DFT results

monoclinic Zr$_{2}$Ti$_{4}$Co$_{3}$N$_{3}$ in C2/c
functional: r2SCAN
net magnetic moment μ: 0.00 Bohr magnetons per atom

Hf2Fe5B4 in Fmmm
functional: r2SCAN + SOC
Hf orbital moment for magnetization along the c axis: -0.007 μ_B

NaNiIrF6 in P-31c
functional: r2SCAN+U
local magnetic moment on Ni: 1.75 μ_B
local magnetic moment on F: 0.03 μ_B

monoclinic NaAuSe$_{2}$ in C2/m
functional: PET-OMAD-S (machine-learned potential)
min. optical phonon freq. at Γ (imag. as negative): 72.27 1/cm

rhombohedral Rb$_{2}$O in R$\bar{3}$m, (11$\bar{2}$0) surface, d$_{slab}$ = 8.3 Å
functional: HSE06
VBM depth below vacuum: 2.42 eV

trigonal SiO$_{2}$(01$\bar{1}$1)/orthorhombic CaNb$_{2}$O$_{4}$(011) heterojunction
functional: r2SCAN+rVV10 with HSE06 band edges
valence band offset of SiO$_{2}$ with respect to CaNb$_{2}$O$_{4}$: -4.44 eV
conduction band offset of SiO$_{2}$ with respect to CaNb$_{2}$O$_{4}$: 1.33 eV

tetragonal Cd$_{2}$SnGeP$_{4}$ in I$\bar{4}$, at a temperature of 600 K
functional: r2SCAN
a-axis phonon thermal conductivity κ$_{ph}$: 5.9 W m-1 K-1
b-axis lattice thermal conductivity: 5.9 W m-1 K-1
phonon thermal conductivity parallel to c: 5.5 W m-1 K-1

trigonal RaInIO$_{6}$ in P312
functional: r2SCAN
effective mass of electrons in the (001) plane: 0.46 m_e
electron mass parallel to the c-axis: 0.52 m_e

orthorhombic MoCr$_{5}$ in Cmmm
functional: r2SCAN
enthalpy of formation: 0.08 eV per atom

stannite-type CuMn$_{2}$InSe$_{4}$ in I$\bar{4}$2m, (001) biaxial strain, ε = -2.25%
functional: SevenNet-0 (machine-learned potential)
atomic volume: 25.3 Å3/atom

rhombohedral CdSnSSe in R$\bar{3}$m, keeping the PbSnSSe lattice
functional: PBEsol
remark: without LO-TO splitting
highest phonon wavenumber at q = 0 (without LO–TO splitting): 193 1/cm

Ca2Pd3AuAl4 in P-4m2
functional: r2SCAN
elastic shear modulus: 19.7 GPa
elastic modulus: 55.1 GPa
Poisson's ratio ν: 0.40
calculated density: 6.07 g/cm^3
K: 91.9 GPa
Ranganathan–Ostoja-Starzewski anisotropy index: 1.5

orthorhombic La$_{2}$NiZrS$_{5}$ in Cmc2$_{1}$
functional: r2SCAN
elastic shear modulus: 42.2 GPa
elastic modulus: 109 GPa
Poisson's ratio ν: 0.29
calculated density: 5.21 g/cm^3
K: 86.3 GPa
Ranganathan–Ostoja-Starzewski anisotropy index: 0.35

GaCr3TiSe8 in R3m
functional: r2SCAN
theoretical band gap E$_{g}$: 0.78 eV

orthorhombic Y$_{4}$Ni$_{3}$Ag in Pmm2
functional: r2SCAN
Y 4d orbital occupancy per atom: 2.1
barycentre of the filled part of the Y 4d band referenced to the Fermi energy: -1.84 eV
Ni 3d orbital occupancy per atom: 8.9
barycentre of the filled part of the Ni 3d band referenced to the Fermi energy: -1.69 eV
Ag 4d orbital occupancy per atom: 9.7
barycentre of the filled part of the Ag 4d band referenced to the Fermi energy: -5.73 eV

orthorhombic MgTi$_{2}$O$_{5}$ in Cmcm
functional: r2SCAN
elastic shear modulus: 39.0 GPa
elastic modulus: 104 GPa
Poisson's ratio ν: 0.33
calculated density: 3.17 g/cm^3
K: 98.0 GPa
Ranganathan–Ostoja-Starzewski anisotropy index: 2.6
experiment: Young's modulus 250 GPa (298 K), density 3.58 g/cm³, bulk modulus 158 GPa (karrooite (pseudobrookite type), disordered cations, K' fixed at 4, high-pressure X-ray diffraction)